AlIr2O6 (P321), double counting: following, kelvin: 600 | r2SCAN+DMFT at 600 K | magnetic-ion contribution to the states at the poorer edge of the DMFT gap (0 if there is no gap or a wide band sets it) 0.00 %